Task: estimate the r2SCAN+rVV10 result for wurtzite aluminum arsenide.
Answer: volume of the unit cell (Z = 2) 90.88 Å³ and volume per atom 22.72 Å³

Q: What does r2SCAN+rVV10 give for Bi₂TeSe₆ in C2?
A: The cell volume (Z = 16) is 4068 Å³ and the volume per atom is 28.25 Å³.

Q: What does SevenNet-l3i5 (machine-learned potential) give for GaTaO4 in P21212?
A: The unit-cell volume is 134.0 Å³, the number of formula units Z is 2 and the volume per atom is 11.16 Å³.

Task: estimate the r2SCAN+rVV10 result for MoSn₁₀Pb₄KTe₁₆ in P4/mmm.
Answer: unit cell volume 1035 Å³, number of formula units Z 1 and volume per atom 32.33 Å³

Q: What does PET-OMat-S (machine-learned potential) give for Sc₂GeN in P6₃/mmc?
A: The volume of the unit cell is 124.4 Å³ and the number of atoms in the cell is 8.

Q: What does MACE-MPA-0 (machine-learned potential) give for AlTi₃Cu₄ in Im-3m?
A: The volume of the unit cell (16 atoms) is 228.0 Å³.

Task: estimate the PBEsol result for Al₃Ag₃WTi in Pmmm.
Answer: unit cell volume (8 atoms) 127.4 Å³

Q: What does HSE06 give for CdAg₂GeS₃Se in Cm?
A: The unit cell volume (16 atoms) is 384.7 Å³.

Q: What does PBEsol+D3(BJ) give for Zn2SSe in P3m1?
A: The unit cell volume is 247.9 Å³ and the number of atoms in the cell is 12.

Task: estimate the r²SCAN result for Nb2Co3Ru3 in Pmmm.
Answer: cell volume (8 atoms) 108.1 Å³

Task: estimate the PBEsol result for strontium aluminum tantalate in C2/m.
Answer: unit-cell volume (Z = 2) 234.5 Å³

Q: What does PET-OMAD-S (machine-learned potential) give for V₂Ta₃C₅ in I4/mmm?
A: The conventional cell volume (Z = 2) is 204.3 Å³.

Task: estimate the MACE-MPA-0 (machine-learned potential) result for AlBSb₂ in R3m.
Answer: unit cell volume (hexagonal axes) 286.5 Å³ and number of formula units Z 3

Q: What does MS1 give for Pd₈Os in I4/mmm?
A: The unit cell volume (18 atoms) is 260.9 Å³.

Q: What does optPBE-vdW give for Al₂Co₃Mo in P4/mmm?
A: The volume of the unit cell is 72.42 Å³ and the number of atoms in the cell is 6.

Task: estimate the PBEsol result for AlAgPtCu in F-43m.
Answer: unit cell volume (Z = 4) 230.7 Å³